Computed values

HSE12 run on NiCo2Sn2 (space group P-6m2) (remark: not the ground state; doubtful) finished: volume of the conventional unit cell (5 atoms) = 83.21 Å³, volume per atom = 16.64 Å³
PET-OMAD-S (machine-learned potential) run on trigonal Ta2WN3 (space group P3) finished: unit cell volume (Z = 2) = 132.5 Å³
DFT (r2SCAN) run on monoclinic K2MgPd2 (space group P21/m) finished: volume of the conventional unit cell (50 atoms) = 1890 Å³, volume per atom = 37.79 Å³
DFT (PBEsol) run on cubic Cs3NaS (space group Pm-3m) finished: conventional cell volume (5 atoms) = 307.3 Å³
GFN1-xTB (tight binding) run on tetragonal PbSe (space group I4/mmm) finished: unit cell volume = 104.0 Å³, number of formula units Z = 2, volume per atom = 26.01 Å³
DFT (PBEsol) run on orthorhombic MgZnO2 (space group Pmmn) finished: unit cell volume = 76.37 Å³, number of formula units Z = 2
hybrid DFT (HSE06) run on monoclinic K2AgYb3S6 (space group C2/m) finished: cell volume = 584.1 Å³, number of atoms in the cell = 24
optB86b-vdW run on MoFeIr2 (space group P4/mmm) finished: volume of the conventional unit cell (4 atoms) = 54.30 Å³
DFT (r2SCAN) run on tetragonal HfSiS (space group P4/nmm) finished: unit cell volume (Z = 2) = 99.60 Å³
MACE-MPA-0 (machine-learned potential) run on monoclinic ZrNbSi2 (space group Pm) finished: unit cell volume (Z = 4) = 263.4 Å³
GFN1-xTB (tight binding) run on GaAs finished: volume of the unit cell = 192.8 Å³, number of formula units Z = 4
DFT (PBEsol) run on tetragonal KNi2Se2 (space group I4/mmm) finished: cell volume V (10 atoms) = 192.4 Å³
DFT (PBE) run on wurtzite BP finished: volume of the unit cell = 46.97 Å³, number of atoms in the cell = 4, volume per atom = 11.74 Å³
r²SCAN+rVV10 run on monoclinic La4GeI5 (space group C2/m) finished: volume of the unit cell = 765.4 Å³, number of atoms in the cell = 20
DFT (r2SCAN) run on orthorhombic Sr3LaNi2O8 (space group Amm2) finished: conventional cell volume = 356.7 Å³, number of formula units Z = 2, volume per atom = 12.74 Å³
r²SCAN+D4 run on triclinic SbIBr2Cl8 (space group P-1) finished: conventional cell volume (12 atoms) = 363.0 Å³